Q: What does PBEsol give for YHf₂N₃ (P3̄m1)?
A: The K0 is 243 GPa.

Task: estimate the r²SCAN+rVV10 result for BiN₃S₄Cl₄ (P1̄).
Answer: average Bader volume of Bi 21.0 Å^3, average Bader volume of N 15.9 Å^3, average Bader volume of S 19.7 Å^3 and average Bader volume of Cl 32.8 Å^3

Task: estimate the r²SCAN and r²SCAN+rVV10 result for SrCd₂Sb₂ (P3̄m1).
Answer: static dielectric constant κ 20.3

Task: estimate the r²SCAN result for SrGe4O9 (P321).
Answer: magnetic moment 0.00 Bohr magnetons per atom

Task: estimate the r²SCAN with HSE06 band edges result for a missing Bi atom in pentabismuth heptaoxide nitrate (P2₁/c) (site 4e at 0.3 0.56 0.41).
Answer: transition level (-1/-3) above Ev 1.88 eV and transition level (-1/-3) below Ec 2.03 eV

Q: What does r²SCAN give for Pa7Te (Fm-3m)?
A: The colour parameter L* is 87, the CIELAB a* (+ red, − green) is 0.00, the CIELAB b* is 1 and the chroma (C*ab) is 1.

Task: estimate the r²SCAN result for Ba₂ThPoO₆ (R3̄).
Answer: absolute value of the nuclear quadrupole coupling constant of thorium 1301 MHz, Th NQR frequency ν_NQR (highest line) 390 MHz, main component Vzz of the EFG tensor at Po -0.65 ×10²¹ V/m², Po quadrupolar asymmetry parameter ηQ 0.00, main component Vzz of the EFG tensor at O 2.92 ×10²¹ V/m² and O quadrupolar asymmetry parameter ηQ 0.71

Q: What does r²SCAN give for KCuMnSe₂S (Cmcm)?
A: The Fermi-level DOS projected onto Cu 3d orbitals (per eV per Cu atom) is 0.43, the Fermi-level DOS projected onto Mn 3d orbitals (per eV per Mn atom) is 0.22, the Fermi-level DOS projected onto Se 4p orbitals (per eV per Se atom) is 0.38 and the Fermi-level DOS projected onto S 3p orbitals (per eV per S atom) is 0.56.

Q: What does HSE06+D3 give for Ag2ZnSiTe4 (I-4)?
A: The calculated energy gap is 1.73 eV.

Q: What does r²SCAN+rVV10 give for Ba3In2P4 (Pnnm) (at 300 K)?
A: The median mean free path of heat-carrying phonons is 42 nm, the median phonon group velocity (heat-carrying modes) is 2.0 km/s and the median τph (heat carriers) is 21 ps.

Q: What does PBEsol give for CaGeSe₂O₈ (R3̄m) (on the lattice of CaGeS2O8)?
A: The electron band mass is 0.44 mₑ.

Task: estimate the PBEsol result for CeCoSi₂ (Cmcm).
Answer: average volume per atom 16.3 A^3/atom